{"compound": "CdGeO3 ilmenite", "space_group": "R-3", "method": "DFT (r2SCAN)", "bulk modulus [GPa]": 176}
{"compound": "Sr2Ag2Al", "space_group": "Immm, No. 71", "method": "DFT (PBEsol)", "bulk modulus [GPa]": 44}
{"compound": "Zr2SeS2", "space_group": "C2/m", "method": "DFT (r2SCAN)", "bulk modulus [GPa]": 79}
{"compound": "TiPd6Sb", "space_group": "P4/mmm", "method": "DFT (r2SCAN)", "bulk modulus [GPa]": 177}
{"compound": "C13H14Cl2SiZr", "space_group": "P-1, No. 2", "method": "r2SCAN+rVV10", "bulk modulus [GPa]": 13}
{"compound": "LaYCo2Si4", "space_group": "Amm2, No. 38", "method": "DFT (r2SCAN)", "bulk modulus [GPa]": 119}
{"compound": "PdCu2Ag", "space_group": "P4/mmm, No. 123", "method": "DFT (r2SCAN)", "bulk modulus [GPa]": 149}
{"compound": "ordered Cd0.5Hg0.25Zn0.25S", "space_group": "Amm2, No. 38", "method": "PET-OMAD-S (machine-learned potential)", "bulk modulus [GPa]": 62}
{"compound": "ZrCoB4", "space_group": "Pbam", "method": "DFT (r2SCAN)", "bulk modulus [GPa]": 263}
{"compound": "OsTe2", "space_group": "Pnnm, No. 58", "method": "DFT (r2SCAN)", "bulk modulus [GPa]": 130}
{"compound": "Ba2CuScO4", "space_group": "P4/mmm, No. 123", "method": "r2SCAN+U+rVV10", "bulk modulus [GPa]": 100}
{"compound": "CoAlSb", "space_group": "F-43m", "method": "SevenNet-l3i5 (machine-learned potential)", "bulk modulus [GPa]": 120}